Simulation summary

PBEsol run on ZnTl2Cl2 (space group I4/mmm), on the lattice of HgTl2Cl2 finished: lowest optical phonon frequency at Γ (imaginary shown as negative) = -34.95 cm-1, average electronic part of the relative permittivity = 4.867, zero-frequency electronic refractive index (directional average) = 2.206
HSE06 run on zinc oxide, -1% (10-10) biaxial strain finished: lowest optical phonon frequency at Γ (imaginary shown as negative) = 97.56 cm-1
HSE06 run on RhPt2Sn (space group P4/mmm), under uniaxial strain of -1.2% in the [110] direction finished: lowest optical phonon frequency at Γ (imaginary shown as negative) = 107.3 cm-1
r2SCAN run on NaMoTl2F6 (space group Fm-3m) finished: lowest optical phonon frequency at Γ (imaginary shown as negative) = 25.95 cm-1
HSE06 run on RbYIn2F6 (space group R3), 1.5 GPa finished: lowest optical phonon frequency at Γ (imaginary shown as negative) = 37.81 cm-1
MACE-MPA-0 (machine-learned potential) run on Zr4CN3 (space group Pm) finished: lowest optical phonon frequency at Γ (imaginary shown as negative) = 113.1 cm-1
PBEsol run on lead telluride (space group P63/mmc) finished: lowest optical phonon frequency at Γ (imaginary shown as negative) = 33.72 cm-1
PBEsol run on hcp Au (space group P63/mmc) finished: lowest optical phonon frequency at Γ (imaginary shown as negative) = 40.60 cm-1